| crystal | space group | case | functional | binding energy for single-Ne insertion [eV] | partial atomic volume of a single added Ne atom [Å^3] | net spin moment change of the simulation cell after inserting one neon atom [Bohr magnetons] |
|---|---|---|---|---|---|---|
| ordered TiGe0.5Si1.5 | Pmmn | point defect Ne_i | r2SCAN | -6.81 | 25.6 | 0.00 |